r2SCAN+rVV10 predicts that RbPdPuS3 (P21/m) has a formation energy relative to the convex hull of 93 meV per atom, a cohesive energy of the solid of 4.41 eV per atom, a density of states at the Fermi energy of 0.28 per eV per atom, a Sommerfeld parameter γ from the bare DOS at E<sub>F</sub> of 3.90 mJ/(mol K²), a crystallographic density D<sub>x</sub> of 5.61 g/cm^3 and a SOC-corrected formation energy of -1.385 eV per atom.
r2SCAN+rVV10 predicts that GaTeCl (Pnnm) has a constant-volume heat capacity at 50 K of 30.6 J/(mol K), a constant-volume heat capacity at 100 K of 51.9 J/(mol K), a constant-volume heat capacity at 200 K of 66.6 J/(mol K), a constant-volume heat capacity at 298 K of 70.8 J/(mol K), a constant-volume heat capacity at 600 K of 73.8 J/(mol K) and a constant-volume heat capacity at 1000 K of 74.4 J/(mol K).
DFT (r2SCAN) gives ZrRh<sub>4</sub>Zn<sub>2</sub>Sn (P4/mmm) a formation energy relative to the convex hull of 0.0 meV per atom, a cohesive energy of the solid of 4.92 eV per atom, a density of states at the Fermi energy of 0.19 per eV per atom, a Sommerfeld parameter γ from the bare DOS at E<sub>F</sub> of 3.60 mJ/(mol K²), a crystallographic density D<sub>x</sub> of 10.33 g/cm^3 and a SOC-corrected formation energy of -0.708 eV per atom.
DFT (r2SCAN) predicts that WC-type ZrTe has a vibrational contribution to the entropy at 50 K of 6.0 J/(mol K), a vibrational contribution to the entropy at 100 K of 23.0 J/(mol K), a vibrational contribution to the entropy at 200 K of 50.8 J/(mol K), a vibrational contribution to the entropy at 298 K of 69.4 J/(mol K), a vibrational contribution to the entropy at 600 K of 103.4 J/(mol K) and a vibrational contribution to the entropy at 1000 K of 128.6 J/(mol K).
PET-OMAD-S (machine-learned potential) gives ScNbO<sub>4</sub> (C2/m) a lowest Γ-point phonon frequency excluding acoustic modes (imaginary reported as negative) of 78.26 cm⁻¹, a mean coefficient of linear thermal expansion at T = 300 K of 2.482 ×10⁻⁶ K⁻¹, a Grüneisen parameter at 300 K of 0.499, a C<sub>P</sub>(T = 300 K) of 114.30 J/(mol K) and a third-law entropy at 298.15 K of 113.10 J/(mol K).
DFT (r2SCAN) predicts that BaPt2SnSb (P4/nmm) has a formation energy relative to the convex hull of 13 meV per atom, a cohesive energy of the solid of 4.73 eV per atom, a density of states at the Fermi energy of 0.46 per eV per atom, a Sommerfeld parameter γ from the bare DOS at E<sub>F</sub> of 5.50 mJ/(mol K²), a crystallographic density D<sub>x</sub> of 10.56 g/cm^3 and a SOC-corrected formation energy of -0.855 eV per atom.
PBEsol+DMFT predicts that VCu (Pm-3m) has a Sommerfeld coefficient γ of 7.782 mJ/(mol K²).
DFT (r2SCAN) predicts that Co<sub>7</sub>Ir<sub>3</sub> (C2/m) has a formation energy relative to the convex hull of 37 meV per atom, a cohesive energy of the solid of 5.41 eV per atom, a density of states at the Fermi energy of 0.82 per eV per atom, a Sommerfeld parameter γ from the bare DOS at E<sub>F</sub> of 19.4 mJ/(mol K²), a crystallographic density D<sub>x</sub> of 13.46 g/cm^3 and a SOC-corrected formation energy of 0.034 eV per atom.
DFT (r2SCAN) predicts that SrRhP (P2<sub>1</sub>3) has a formation energy relative to the convex hull of 0.0 meV per atom, a cohesive energy of the solid of 4.70 eV per atom, a density of states at the Fermi energy of 0.22 per eV per atom, a Sommerfeld parameter γ from the bare DOS at E<sub>F</sub> of 1.56 mJ/(mol K²) and a crystallographic density D<sub>x</sub> of 5.79 g/cm^3.
PBEsol+DMFT predicts that HfMoZrCN<sub>2</sub> (Cmcm) has a Sommerfeld coefficient γ of 11.448 mJ/(mol K²).
DFT (r2SCAN) gives MgNiIn<sub>4</sub> (I4/mcm) a formation energy relative to the convex hull of 34 meV per atom, a cohesive energy of the solid of 2.78 eV per atom, a density of states at the Fermi energy of 0.39 per eV per atom, a Sommerfeld parameter γ from the bare DOS at E<sub>F</sub> of 5.58 mJ/(mol K²) and a crystallographic density D<sub>x</sub> of 7.08 g/cm^3.
DFT (r2SCAN) gives Ag<sub>3</sub>Sn co-doped with Pt (4 of 18 Ag sites) and Al (1 of 6 Sn sites) (remark: it fails the test of stability) a relative volume change upon formation from the pure elements of -5.73 %, a heat of formation (ΔH<sub>form</sub>) of -0.155 eV/atom and an E<sub>hull</sub> (compound itself excluded from the hull) of 0.12 eV/atom.
DFT (r2SCAN) gives ScPdPtZn (F-43m) a formation energy relative to the convex hull of 30 meV per atom, a cohesive energy of the solid of 4.75 eV per atom, a density of states at the Fermi energy of 0.49 per eV per atom, a Sommerfeld parameter γ from the bare DOS at E<sub>F</sub> of 4.64 mJ/(mol K²), a crystallographic density D<sub>x</sub> of 10.84 g/cm^3 and a SOC-corrected formation energy of -0.910 eV per atom.
DFT (r2SCAN) gives tetragonal Sn2PdNiBa (I-4m2, no. 119) a formation energy relative to the convex hull of 70 meV per atom, a cohesive energy of the solid of 4.00 eV per atom, a density of states at the Fermi energy of 0.67 per eV per atom, a Sommerfeld parameter γ from the bare DOS at E<sub>F</sub> of 7.90 mJ/(mol K²), a crystallographic density D<sub>x</sub> of 7.33 g/cm^3 and a SOC-corrected formation energy of -0.532 eV per atom.
r2SCAN+rVV10 predicts that MgHg<sub>2</sub>CdTe<sub>4</sub> (I-42m) has a vibrational contribution to the entropy at 50 K of 98.4 J/(mol K), a vibrational contribution to the entropy at 100 K of 191.2 J/(mol K), a vibrational contribution to the entropy at 200 K of 312.0 J/(mol K), a vibrational contribution to the entropy at 298 K of 388.0 J/(mol K), a vibrational contribution to the entropy at 600 K of 525.6 J/(mol K) and a vibrational contribution to the entropy at 1000 K of 627.2 J/(mol K).
PBEsol+DMFT predicts that Sc<sub>3</sub>CoRh<sub>2</sub>Pt<sub>6</sub> (C2/m) (-1.2% equibiaxial strain in (001)) has a Sommerfeld coefficient γ of 64.72 mJ/(mol K²).
PBEsol+DMFT gives Ti<sub>2</sub>BP (P6<sub>3</sub>/mmc) a Sommerfeld coefficient γ of 3.280 mJ/(mol K²).
DFT (r2SCAN) predicts that ScZr<sub>4</sub>Se<sub>8</sub> (R-3m) has a formation energy relative to the convex hull of 2 meV per atom, a cohesive energy of the solid of 5.27 eV per atom, a density of states at the Fermi energy of 0.38 per eV per atom, a Sommerfeld parameter γ from the bare DOS at E<sub>F</sub> of 11.7 mJ/(mol K²) and a crystallographic density D<sub>x</sub> of 5.51 g/cm^3.
DFT (r2SCAN) gives tetragonal Mo<sub>2</sub>NiB<sub>2</sub> a formation energy relative to the convex hull of 65 meV per atom, a cohesive energy of the solid of 6.10 eV per atom, a density of states at the Fermi energy of 0.39 per eV per atom, a Sommerfeld parameter γ from the bare DOS at E<sub>F</sub> of 4.60 mJ/(mol K²) and a crystallographic density D<sub>x</sub> of 8.80 g/cm^3. In experiments on Mo2NiB2 (Immm), the density is 8.836 g/cm³.
DFT (r2SCAN) gives CaLa<sub>2</sub>YS<sub>4</sub> (P2/m) a formation energy relative to the convex hull of 30 meV per atom, a cohesive energy of the solid of 5.61 eV per atom, a density of states at the Fermi energy of 0.43 per eV per atom, a Sommerfeld parameter γ from the bare DOS at E<sub>F</sub> of 8.08 mJ/(mol K²) and a crystallographic density D<sub>x</sub> of 4.69 g/cm^3.
r2SCAN+rVV10 gives Ag6BiBr12 (R-3) a formation energy relative to the convex hull of 83 meV per atom, a cohesive energy of the solid of 2.45 eV per atom, a density of states at the Fermi energy of 0.73 per eV per atom, a Sommerfeld parameter γ from the bare DOS at E<sub>F</sub> of 32.5 mJ/(mol K²), a crystallographic density D<sub>x</sub> of 4.86 g/cm^3 and a SOC-corrected formation energy of -0.359 eV per atom.
DFT (r2SCAN) predicts that NbCoRhCu (F-43m) has a formation energy relative to the convex hull of 65 meV per atom, a cohesive energy of the solid of 5.29 eV per atom, a density of states at the Fermi energy of 0.35 per eV per atom, a Sommerfeld parameter γ from the bare DOS at E<sub>F</sub> of 3.32 mJ/(mol K²) and a crystallographic density D<sub>x</sub> of 9.77 g/cm^3.
r2SCAN+U predicts that CoMn3O8 (P63mc) has a vibrational contribution to the entropy at 50 K of 4 J/(mol K), a vibrational contribution to the entropy at 100 K of 23 J/(mol K), a vibrational contribution to the entropy at 200 K of 85 J/(mol K), a vibrational contribution to the entropy at 298 K of 155 J/(mol K), a vibrational contribution to the entropy at 600 K of 324 J/(mol K) and a vibrational contribution to the entropy at 1000 K of 467 J/(mol K).
DFT (r2SCAN) gives La<sub>11</sub>Ru<sub>3</sub>C<sub>18</sub> (R-3) a formation energy relative to the convex hull of 0.0 meV per atom, a cohesive energy of the solid of 6.60 eV per atom, a density of states at the Fermi energy of 0.34 per eV per atom, a Sommerfeld parameter γ from the bare DOS at E<sub>F</sub> of 25.6 mJ/(mol K²) and a crystallographic density D<sub>x</sub> of 6.08 g/cm^3.
DFT (r2SCAN) predicts that Sr2LaCu9 (R-3m) has a formation energy relative to the convex hull of 79 meV per atom, a cohesive energy of the solid of 3.57 eV per atom, a density of states at the Fermi energy of 0.54 per eV per atom, a Sommerfeld parameter γ from the bare DOS at E<sub>F</sub> of 15.4 mJ/(mol K²) and a crystallographic density D<sub>x</sub> of 7.12 g/cm^3.
DFT (r2SCAN) gives ZnAlF5·2H2O (Imma) a vibrational contribution to the entropy at 50 K of 16 J/(mol K), a vibrational contribution to the entropy at 100 K of 55 J/(mol K), a vibrational contribution to the entropy at 200 K of 143 J/(mol K), a vibrational contribution to the entropy at 298 K of 220 J/(mol K), a vibrational contribution to the entropy at 600 K of 387 J/(mol K) and a vibrational contribution to the entropy at 1000 K of 526 J/(mol K).
PBEsol+DMFT predicts that IrNiGe<sub>2</sub>Si<sub>2</sub> (R-3m) has a Sommerfeld coefficient γ of 5.190 mJ/(mol K²).
DFT (r2SCAN) predicts that Sc2Mg2PdPt2Zn (P-4m2) has a formation energy relative to the convex hull of 35 meV per atom, a cohesive energy of the solid of 4.43 eV per atom, a density of states at the Fermi energy of 0.49 per eV per atom, a Sommerfeld parameter γ from the bare DOS at E<sub>F</sub> of 9.28 mJ/(mol K²), a crystallographic density D<sub>x</sub> of 8.64 g/cm^3 and a SOC-corrected formation energy of -0.867 eV per atom.
r2SCAN+U gives CoSb2O4 (P42/m) a constant-volume heat capacity at 50 K of 32.9 J/(mol K), a constant-volume heat capacity at 100 K of 70.0 J/(mol K), a constant-volume heat capacity at 200 K of 116.2 J/(mol K), a constant-volume heat capacity at 298 K of 140.0 J/(mol K), a constant-volume heat capacity at 600 K of 163.8 J/(mol K) and a constant-volume heat capacity at 1000 K of 170.8 J/(mol K).
DFT (r2SCAN) gives Sc<sub>4</sub>Rh<sub>2</sub>Au (R-3m) a formation energy relative to the convex hull of 99 meV per atom, a cohesive energy of the solid of 5.17 eV per atom, a density of states at the Fermi energy of 0.44 per eV per atom, a Sommerfeld parameter γ from the bare DOS at E<sub>F</sub> of 7.21 mJ/(mol K²), a crystallographic density D<sub>x</sub> of 7.18 g/cm^3 and a SOC-corrected formation energy of -0.834 eV per atom.
r2SCAN+rVV10 predicts that NiMnFeS<sub>3</sub> (P2<sub>1</sub>/m) has a formation energy relative to the convex hull of 141 meV per atom, a cohesive energy of the solid of 4.33 eV per atom, a density of states at the Fermi energy of 0.12 per eV per atom, a Sommerfeld parameter γ from the bare DOS at E<sub>F</sub> of 1.68 mJ/(mol K²) and a crystallographic density D<sub>x</sub> of 4.24 g/cm^3.
DFT (r2SCAN) predicts that orthorhombic MnSc2C3 (Pbam, no. 55) has a formation energy relative to the convex hull of 24 meV per atom, a cohesive energy of the solid of 6.16 eV per atom, a density of states at the Fermi energy of 0.27 per eV per atom, a Sommerfeld parameter γ from the bare DOS at E<sub>F</sub> of 3.90 mJ/(mol K²) and a crystallographic density D<sub>x</sub> of 4.47 g/cm^3.